{"formula": "rhombohedral CuSbS3", "sg": "R-3", "case": "for T = 600 K", "xc": "r2SCAN+rVV10", "lattice thermal conductivity [W/(m K)]": 5.6, "isotopically pure lattice thermal conductivity [W/(m K)]": 5.6, "lattice thermal conductivity in 100 nm grains [W/(m K)]": 3.3, "lattice thermal diffusivity [mm²/s]": 2.9, "isochoric heat capacity [MJ/(m³ K)]": 1.95, "heat capacity weighted anharmonic linewidth percent of frequency": 3.2}
{"formula": "Ti2Nb4Mo3", "sg": "P-3m1", "xc": "r2SCAN", "reflectance (450 nm) [%]": 58, "reflectance (550 nm) [%]": 59, "reflectance (633 nm) [%]": 59, "reflectance (650 nm) [%]": 59}
{"formula": "trigonal BaMg5As4", "sg": "P-3m1", "case": "magnesium interstitial (Mg_{i})", "xc": "HSE06", "remark": "further charges may be stable", "transition level above valence band (+2/+1) [eV]": 1.32, "transition level below conduction band (+2/+1) [eV]": 0.06, "transition level above valence band (+1/0) [eV]": 1.37, "transition level below conduction band (+1/0) [eV]": 0.02}
{"formula": "orthorhombic Cu2GeTe2Se", "sg": "Cmc21", "case": "temperature: 300", "xc": "HSE06", "lattice thermal conductivity along c at 300 K by the Boltzmann equation in HSE06 [W/(m K)]": 4.53}
{"formula": "cubic K2ThIrO6", "sg": "Fm-3m", "xc": "HSE06", "calculated least direct gap [eV]": 1.56}
{"formula": "Ge–Te–Se glass (23 at.% Ge, 44 at.% Te and 33 at.% Se)", "xc": "r2SCAN+rVV10", "remark": "a learned potential made the glass", "harmonic heat capacity (100 K) [J/(g K)]": 0.188, "harmonic heat capacity (150 K) [J/(g K)]": 0.217, "harmonic heat capacity (200 K) [J/(g K)]": 0.230, "harmonic heat capacity (250 K) [J/(g K)]": 0.238, "harmonic heat capacity (300 K) [J/(g K)]": 0.242, "harmonic heat capacity (400 K) [J/(g K)]": 0.246}
{"formula": "trigonal BaMgAg2V2O8", "sg": "P-3", "case": "uniaxial [0001] strain of +0.8%", "xc": "HSE06+BSE", "binding energy of the lowest direct exciton [eV]": 1.027, "energy of the lowest bright exciton [eV]": 3.725, "refractive index at 589 nm with excitons": 2.170}
{"formula": "tetragonal Zr2Pd2GaSb", "sg": "I-42d", "xc": "r2SCAN", "shear modulus [GPa]": 57.9, "Young's modulus [GPa]": 151, "Poisson ratio": 0.31, "density [g/cm³]": 7.94, "hydrostatic bulk modulus [GPa]": 130, "universal anisotropy index": 0.21}
{"formula": "monoclinic Cu3SnO4", "sg": "Cm", "xc": "r2SCAN", "shear modulus [GPa]": 24.4, "Young's modulus [GPa]": 65.8, "Poisson ratio": 0.35, "density [g/cm³]": 6.13, "hydrostatic bulk modulus [GPa]": 56.6, "universal anisotropy index": 3.5}
{"formula": "tetragonal Fe2RhAl3", "sg": "P4/mmm", "xc": "r2SCAN", "permittivity at 633 nm (ε1)": -0.06, "permittivity at 633 nm (ε2)": 17}
{"formula": "Al2GeO4F2", "sg": "Pnma", "case": "electrons", "xc": "r2SCAN + spin-orbit coupling", "Seebeck coefficient at 300 K (doping 1e+18 per cm³) [μV/K]": -392, "Seebeck coefficient at 300 K (doping 1e+19 per cm³) [μV/K]": -203, "Seebeck coefficient at 300 K (doping 1e+20 per cm³) [μV/K]": -63}
{"formula": "tetragonal LaCrGa5", "sg": "P4/mmm", "xc": "r2SCAN + spin-orbit coupling", "magnetic anisotropy constant [MJ/m³]": 0.39, "magnetic anisotropy energy [meV per magnetic atom]": 0.34}